r2SCAN+rVV10 run on CaF₂(111)/AgCl(100), fit 2 finished: interfacial work of separation = 0.369 J/m2, shortest nearest-neighbour distance across the interface = 2.68 Å, interface dipole = -0.370 eV
r2SCAN+rVV10 run on MgPd(100)/rhombohedral Al₂O₃(01-12) (remark: this method failed a lab check: work of separation) finished: interfacial work of separation = 1.23 J/m2
r2SCAN+rVV10 run on Pm-3m MgAu(111) on Fm-3m Cu(111) finished: interfacial work of separation = 2.39 J/m2, shortest nearest-neighbour distance across the interface = 2.49 Å, work function of the film minus that of the substrate = -0.537 eV
r2SCAN+rVV10 run on Pr(0001)/BaCu₂O₂(100) (remark: this method failed a lab check: work of separation) finished: interfacial work of separation = 1.47 J/m2
r2SCAN+rVV10 run on Ba₃Nb₂O₈(01-12)/Ag₂O(110) finished: interfacial work of separation = 1.08 J/m2, shortest nearest-neighbour distance across the interface = 2.08 Å, interface dipole = -0.753 eV
r2SCAN+rVV10 run on YScO₃(001)/MgAl₂O₄(110) finished: interfacial work of separation = 2.63 J/m2, shortest nearest-neighbour distance across the interface = 1.77 Å, interface dipole = -0.77 eV
r2SCAN+rVV10 run on R-3m Bi(0001) on Pm-3m LaAlO3(110) (remark: this method failed a lab check: work of separation) finished: interfacial work of separation = 0.40 J/m2
r2SCAN+rVV10 run on P21/c Ag2SiS3(001) on F-43m ScAuSn(100) finished: interfacial work of separation = 1.46 J/m2, shortest nearest-neighbour distance across the interface = 2.66 Å, interface dipole = -0.10 eV
r2SCAN+rVV10 run on NbP(101)/VFeSb(110) (remark: this method failed a lab check: work of separation) finished: interfacial work of separation = 3.54 J/m2
r2SCAN+rVV10 run on Sn(110)/Y₂SiO₅(20-1), fit 3 (remark: this method failed a lab check: work of separation) finished: interfacial work of separation = 0.683 J/m2
r2SCAN+rVV10 run on InAs(111)A/AlSb(111)B, fit 3 finished: interfacial work of separation = 2.02 J/m2, smallest atom-to-atom distance between the two slabs = 2.53 Å, interface dipole = -0.45 eV
r2SCAN+rVV10 run on RbLuSe₂(0001)/InPO₄(010) finished: interfacial work of separation = 0.810 J/m2, shortest nearest-neighbour distance across the interface = 2.73 Å, interface dipole = -5.66 eV
r2SCAN+rVV10 run on 1T'-MoTe₂(001)/ZnTe(110) (remark: this method failed a lab check: work of separation) finished: interfacial work of separation = 0.209 J/m2
r2SCAN+rVV10 run on Ni₂Si(101)/Na₂HgO₂(110) (remark: this method failed a lab check: work of separation) finished: interfacial work of separation = 1.89 J/m2
r2SCAN+rVV10 run on CuPd(110)/rock salt-type TaN(001) interface finished: interfacial work of separation = 2.88 J/m2, adhesion work (no more than twice the surface energy of the metal) = 2.88 J/m2, wetting angle θ = 61.4 degrees, interface spacing = 2.13 Å
r2SCAN+rVV10 run on Fm-3m Co2FeAl(110) on Pm-3m MgPd(110) finished: interfacial work of separation = 3.10 J/m2, shortest nearest-neighbour distance across the interface = 2.54 Å, work function of the film minus that of the substrate = 0.686 eV
r2SCAN+rVV10 run on HfSiO₄(110)/SnO₂(101) finished: interfacial work of separation = 1.78 J/m2, shortest nearest-neighbour distance across the interface = 1.76 Å, interface dipole = 0.534 eV
r2SCAN+rVV10 run on CaI₂(0001)/Bi₂GeTe₄(0001) finished: interfacial work of separation = 0.221 J/m2, shortest nearest-neighbour distance across the interface = 4.19 Å, interface dipole = -0.136 eV
r2SCAN+rVV10 run on Na(110)/C54-type TiSi₂(001) interface finished: interfacial work of separation = 0.93 J/m2, adhesion work (no more than twice the surface energy of the metal) = 0.53 J/m2, wetting angle θ = 0 degrees, interface spacing = 2.69 Å
r2SCAN+rVV10 run on SrGa₄(103)/HfSi₂(001) finished: interfacial work of separation = 1.64 J/m2, shortest nearest-neighbour distance across the interface = 2.45 Å, work function of the film minus that of the substrate = -0.490 eV
r2SCAN+rVV10 run on tetragonal GeO₂(100)/MgB₇(011) finished: interfacial work of separation = 2.00 J/m2, shortest nearest-neighbour distance across the interface = 1.49 Å, interface dipole = 0.49 eV
r2SCAN+rVV10 run on Fm-3m CaF2(111) on R-3m NiCl2(0001) finished: interfacial work of separation = 0.204 J/m2, shortest nearest-neighbour distance across the interface = 3.08 Å, interface dipole = 0.154 eV
r2SCAN+rVV10 run on HfSiS(001)/Cs₂TeCl₆(100), fit 3 (remark: this method failed a lab check: work of separation) finished: interfacial work of separation = 0.229 J/m2
r2SCAN+rVV10 run on C2/m As2Te3(100) on P63/m Ba4Ta2O9(0001) finished: interfacial work of separation = 0.47 J/m2, shortest nearest-neighbour distance across the interface = 2.64 Å, interface dipole = 1.86 eV